Hf₃Mn₃Ge₂Si (space group P6̄2m, hexagonal) | r²SCAN | Ge 4p electron count per atom (filled states): 3.3 | mean energy of the filled germanium 4p states measured from the Fermi level: -3.34 eV | Si 3p electron count per atom (filled states): 3.3 | mean energy of the filled silicon 3p states measured from the Fermi level: -3.66 eV
Ta₂V₃Sn (space group P6₃/mmc, hexagonal) | r²SCAN | Ta 5d electron count per atom (filled states): 4.0 | mean energy of the filled tantalum 5d states measured from the Fermi level: -1.78 eV | V 3d electron count per atom (filled states): 4.0 | mean energy of the filled vanadium 3d states measured from the Fermi level: -1.44 eV | Sn 5s electron count per atom (filled states): 1.3 | mean energy of the filled tin 5s states measured from the Fermi level: -8.70 eV
La2Cu2Si (space group C2/m) | r²SCAN | La 5d electron count per atom (filled states): 2.2 | mean energy of the filled lanthanum 5d states measured from the Fermi level: -1.94 eV | La 4f electron count per atom (filled states): 0.2 | mean energy of the filled lanthanum 4f states measured from the Fermi level: -1.56 eV | Cu 3d electron count per atom (filled states): 9.7 | mean energy of the filled copper 3d states measured from the Fermi level: -3.22 eV
VO(H₂PO₄)₂ (space group P4/ncc, tetragonal) | r2SCAN+U | V 3d electron count per atom (filled states): 3.0 | V 3d-band center vs. VBM (occupied states): -3.03 eV | H 1s electron count per atom (filled states): 0.3 | H 1s-band center vs. VBM (occupied states): -9.11 eV | P 3p electron count per atom (filled states): 1.1 | P 3p-band center vs. VBM (occupied states): -7.06 eV
LaYTe₂ (space group R3m, rhombohedral) | r2SCAN+rVV10 | La 5d electron count per atom (filled states): 2.3 | mean energy of the filled lanthanum 5d states measured from the Fermi level: -2.67 eV | La 4f electron count per atom (filled states): 0.1 | mean energy of the filled lanthanum 4f states measured from the Fermi level: -2.48 eV | Y 4d electron count per atom (filled states): 2.1 | Te 5s electron count per atom (filled states): 1.6
C₁₁H₁₈Cl₃N₃O₃ (space group Pc, monoclinic) | r2SCAN+rVV10 | N 2p electron count per atom (filled states): 3.7 | N 2p-band center vs. VBM (occupied states): -5.05 eV | Cl 3p electron count per atom (filled states): 5.1 | Cl 3p-band center vs. VBM (occupied states): -2.43 eV
Pr₆N₃S₄Br (space group Pnma, orthorhombic) | r²SCAN | Br 4p electron count per atom (filled states): 5.4 | Br 4p-band center vs. VBM (occupied states): -3.43 eV
Y₆CoZn (space group I4/mmm, tetragonal) | r²SCAN | Y 4d electron count per atom (filled states): 2.1 | mean energy of the filled yttrium 4d states measured from the Fermi level: -1.14 eV | Co 3d electron count per atom (filled states): 7.8 | mean energy of the filled cobalt 3d states measured from the Fermi level: -1.92 eV | Zn 3d electron count per atom (filled states): 9.9 | mean energy of the filled zinc 3d states measured from the Fermi level: -7.23 eV
Pd₂InSi (space group Pmmn, orthorhombic) | r²SCAN | Si 3p electron count per atom (filled states): 2.6 | mean energy of the filled silicon 3p states measured from the Fermi level: -4.29 eV
Rb₄PbNp₃O₁₂ (space group Im3̄m, cubic) | r2SCAN+U | Np 6d electron count per atom (filled states): 1.7 | Np 6d-band center vs. VBM (occupied states): -3.25 eV | Np 5f electron count per atom (filled states): 3.6 | Np 5f-band center vs. VBM (occupied states): -1.63 eV | O 2p electron count per atom (filled states): 4.6 | O 2p-band center vs. VBM (occupied states): -2.26 eV
La2Pd2Ge (space group C2/c) | r²SCAN | Ge 4s electron count per atom (filled states): 1.4 | mean energy of the filled germanium 4s states measured from the Fermi level: -8.55 eV | Ge 4p electron count per atom (filled states): 3.0 | mean energy of the filled germanium 4p states measured from the Fermi level: -2.38 eV
Sc₂Pt₉Bi (space group P4/mmm, tetragonal) | r²SCAN | Bi 6p electron count per atom (filled states): 2.9 | mean energy of the filled bismuth 6p states measured from the Fermi level: -5.52 eV
Ti₄Ru₅In (space group P4/mmm, tetragonal) | r²SCAN | In 5p electron count per atom (filled states): 2.2 | mean energy of the filled indium 5p states measured from the Fermi level: -3.64 eV
Ba2Pt6AlGe (space group C2/m) | r²SCAN | Ba 5p electron count per atom (filled states): 6.0 | mean energy of the filled barium 5p states measured from the Fermi level: -13.06 eV | Pt 5d electron count per atom (filled states): 9.2 | mean energy of the filled platinum 5d states measured from the Fermi level: -2.91 eV | Al 3p electron count per atom (filled states): 2.3 | mean energy of the filled aluminum 3p states measured from the Fermi level: -3.28 eV
Ba2Mo3O10 (space group C2/m) | r2SCAN+U | Ba 5p electron count per atom (filled states): 5.9 | Ba 5p-band center vs. VBM (occupied states): -11.88 eV | Mo 4d electron count per atom (filled states): 3.4 | Mo 4d-band center vs. VBM (occupied states): -5.11 eV | O 2p electron count per atom (filled states): 4.9 | O 2p-band center vs. VBM (occupied states): -3.79 eV
La₂CrNi₃As₄ (space group P4̄m2, tetragonal) | r²SCAN | La 5d electron count per atom (filled states): 2.2 | La 4f electron count per atom (filled states): 0.2 | mean energy of the filled lanthanum 4f states measured from the Fermi level: -2.01 eV | Cr 3d electron count per atom (filled states): 5.0 | mean energy of the filled chromium 3d states measured from the Fermi level: -2.14 eV | Ni 3d electron count per atom (filled states): 8.9